{"formula": "CaHfS3", "sg": "Pnma", "xc": "r2SCAN+rVV10", "volume of the unit cell [Å³]": 425.0, "number of formula units Z": 4}
{"formula": "tetragonal Au1 Mg3 Pt2", "sg": "P4/mmm", "xc": "AM05", "volume of the unit cell (6 atoms) [Å³]": 95.66}
{"formula": "rhombohedral As2 Cu4 Mg1", "sg": "R-3m", "xc": "r2SCAN", "volume of the unit cell (hexagonal axes) [Å³]": 308.9, "number of formula units Z": 3}
{"formula": "sphalerite (ZnS)", "xc": "TM", "volume of the unit cell (Z = 4) [Å³]": 154.6}
{"formula": "trigonal Br7 S1 V3", "sg": "P3m1", "xc": "r2SCAN+U+rVV10", "volume of the unit cell (11 atoms) [Å³]": 280.2, "volume per atom [Å³]": 25.47}
{"formula": "MgZnO2", "sg": "Pm", "xc": "r2SCAN", "volume of the unit cell (16 atoms) [Å³]": 189.1}
{"formula": "rhombohedral Cl2 H1 Pu1", "sg": "R3m", "xc": "r2SCAN+rVV10", "volume of the unit cell (hexagonal axes) [Å³]": 250.9, "number of formula units Z": 3, "volume per atom [Å³]": 20.91}
{"formula": "tetragonal Al2 Co1 Fe1 Hf2 Ir2", "sg": "P-4m2", "xc": "r2SCAN", "volume of the unit cell (Z = 1) [Å³]": 117.4}
{"formula": "tetragonal Pu1 Rb1 Se4", "sg": "P4/nbm", "xc": "r2SCAN+rVV10", "volume of the unit cell [Å³]": 341.9, "number of atoms in the cell": 12}
{"formula": "cubic Al1 Y3", "sg": "Pm-3m", "xc": "PBEsol", "volume of the unit cell [Å³]": 104.7, "number of formula units Z": 1}
{"formula": "tetragonal Lu2 Pb1 Pd2", "sg": "P4/mbm", "xc": "PBE", "volume of the unit cell [Å³]": 219.1, "number of formula units Z": 2}
{"formula": "cubic CoO", "sg": "Fm-3m", "xc": "MS2", "volume of the unit cell (8 atoms) [Å³]": 75.84}
{"formula": "orthorhombic Ba1 Ca3 Te4", "sg": "Cmmm", "xc": "MS-PBEl", "volume of the unit cell (16 atoms) [Å³]": 582.9}
{"formula": "cubic Ba4 Sb3", "sg": "I-43d", "xc": "MACE-MPA-0 (machine-learned potential)", "volume of the unit cell (28 atoms) [Å³]": 1218}
{"formula": "orthorhombic O3 Sr1", "sg": "Aea2", "xc": "r2SCAN", "volume of the unit cell [Å³]": 228.0, "number of atoms in the cell": 16}
{"formula": "hexagonal Gd2O2S", "sg": "P-3m1", "xc": "r2SCAN", "volume of the unit cell [Å³]": 85.78, "number of formula units Z": 1}